DFT results

Calculations on ordered CaGa0.5Al1.5 (R-3m) with r2SCAN (remark: metallic, and in good metals electrons carry most of the heat) yield a Pugh's ratio B/G of 1.33, a speed of sound (longitudinal) of 6.27 km/s, a transverse acoustic velocity of 3.84 km/s, an average elastic wave velocity v_m of 4.24 km/s, a θ_D of 459 K and a minimum lattice thermal conductivity of 1.0 W/m·K.
Calculations on Sc6MnIr5 (Cmmm) with r2SCAN yield a Drude plasma energy ħΩ_p of 3.54 eV, an RMS Fermi velocity of 5.30 ×10⁵ m/s, a product of resistivity and mean free path of 22.7 ×10⁻¹⁶ Ω m², a lowest free-carrier plasma energy of 3.13 eV, a largest principal plasma frequency of 4.14 eV and a ρ × λ (best axis) of 17.3 ×10⁻¹⁶ Ω m².
Calculations on nickel trialuminide (NiAl3) (Pnma) with r2SCAN yield an elastic modulus c44 of 88.4 GPa, an elastic modulus c55 of 78.7 GPa and an elastic modulus c66 of 66.7 GPa.
With r2SCAN+rVV10, we obtain for C6H6BrCuNO4 (P21/c) a J_s of 0.056 T.
With r2SCAN, we obtain for ordered LaNi2Ge0.5Si1.5 (P-4m2) (remark: metallic, and in good metals electrons carry most of the heat) a Pugh's ratio B/G of 2.11, a speed of sound (longitudinal) of 5.54 km/s, a transverse acoustic velocity of 2.99 km/s, an average elastic wave velocity v_m of 3.34 km/s, a θ_D of 392 K and a minimum lattice thermal conductivity of 1.0 W/m·K.
Calculations on ordered ZnS0.5Te0.5 (P3m1) with PBEsol0+SOC yield a computed energy gap of 1.5 eV. As measured, ZnS0.5Te0.5 (alloy) has a band gap of 2.36 eV.
With r2SCAN, we obtain for PbTaNbO6 (P-31c) a minimum Nb–O interatomic distance of 1.99 Å, a minimum Ta–O interatomic distance of 1.99 Å and a minimum Pb–O interatomic distance of 2.57 Å.
With r2SCAN, we obtain for the (100) surface plane of lead(IV) oxide (PbO2) (Pnma) (top layer O, then O and Pb) a vertical relaxation of surface oxygen (negative towards the centre of the slab) of -0.05 Å.